| Crystal | Space group | Method | Result |
|---|---|---|---|
| TiNbCuAl₃ intermetallic | R3m, no. 160 | PET-OMat-S (machine-learned potential) | unit cell volume (hexagonal axes) 275.5 Å³; number of formula units Z 3; volume per atom 15.30 Å³ |
| Mg₂YAs₂ (magnesium yttrium arsenide) | P-3m1, no. 164 | r2SCAN | cell volume (Z = 1) 111.2 Å³ |
| NaYIn₂Cl₆ (sodium yttrium indium chloride) | R3, no. 146 | r2SCAN+SOC | unit cell volume (hexagonal axes) 888.0 Å³; number of atoms in the cell 30 |
| CuPbF₆ (copper lead fluoride) | P-3, no. 147 | r2SCAN | unit cell volume (24 atoms) 335.8 Å³; volume per atom 13.99 Å³ |
| Mg₂Zn₅O₇ (magnesium zinc oxide) | Cm, no. 8 | rigid-ion Morse (force field) | unit cell volume 330.0 Å³; number of formula units Z 2 |
| Cs₂H₂SeS | Pm, no. 6 | PET-OMat-S+D3(BJ) (machine-learned potential) | cell volume 189.0 Å³; number of atoms in the cell 6; volume per atom 31.50 Å³ |
| Rh₂B (rhodium boride) | Pnnm, no. 58 | optB88-vdW | unit cell volume (Z = 2) 73.77 Å³; volume per atom 12.29 Å³ |
| V₅CrAl₂ intermetallic | I4/mmm, no. 139 | r2SCAN | cell volume V 217.9 Å³; number of formula units Z 2 |
| Mn₂FePt₉ intermetallic | P4/mmm, no. 123 | PBE | unit cell volume (12 atoms) 180.4 Å³ |
| nickel ditelluride | R-3m, no. 166 | optB88-vdW | unit cell volume (hexagonal axes, 9 atoms) 234.1 Å³ |
| Ca₃AgRuO₆ (calcium silver ruthenium oxide) | C2/c, no. 15 | r2SCAN | conventional cell volume 573.8 Å³; number of atoms in the cell 44; volume per atom 13.04 Å³ |
| Nb₁₁Tc₇O₅₂ (niobium technetium oxide) | P3, no. 143 | r2SCAN | cell volume (70 atoms) 1039 Å³; volume per atom 14.84 Å³ |
| Y2Ni2Au | P4/mbm | r2SCAN | cell volume V (10 atoms) 188.0 Å³; volume per atom 18.80 Å³ |
| Ta₃Ru₂W intermetallic | P4/mmm, no. 123 | MACE-MPA-0 (machine-learned potential) | volume of the unit cell (Z = 1) 98.45 Å³; volume per atom 16.41 Å³ |
| In2SiO5 | I41/amd | r2SCAN | volume of the conventional unit cell (32 atoms) 418.2 Å³; volume per atom 13.07 Å³ |
| AlPoI | P2₁/c, no. 14 | r2SCAN+rVV10 | conventional cell volume (12 atoms) 447.7 Å³; volume per atom 37.31 Å³ |
| BiIn₃Te₂ (bismuth indium telluride) | P-3m1, no. 164 | r2SCAN+rVV10 | cell volume 178.4 Å³; number of formula units Z 1 |
| BaPtOsO₆ (barium platinum osmium oxide) | P312, no. 149 | r2SCAN | cell volume (9 atoms) 137.4 Å³ |
| CsCaAs (cesium calcium arsenide) | P4/nmm, no. 129 | BLYP | volume of the conventional unit cell 237.5 Å³; number of formula units Z 2 |
| RuSi2 | P4/mmm | LDA | unit cell volume (Z = 1) 41.94 Å³; volume per atom 13.98 Å³ |
| CaSc₂HfO₆ (calcium scandium hafnium oxide) | P4/mmm, no. 123 | PBEsol | unit-cell volume (Z = 1) 122.0 Å³ |
| Al₇As₂Sb₅ | R3m, no. 160 | PET-MAD-S 1.6 (machine-learned potential) | conventional cell volume (hexagonal axes, 42 atoms) 1159 Å³; volume per atom 27.60 Å³ |
| SnSiO₄ | Cmmm, no. 65 | PET-MAD-S 1.6 (machine-learned potential) | unit-cell volume 118.5 Å³; number of formula units Z 2 |
| PbSiC2 | P3m1 | MACE-MPA-0 (machine-learned potential) | volume of the unit cell (Z = 2) 116.3 Å³ |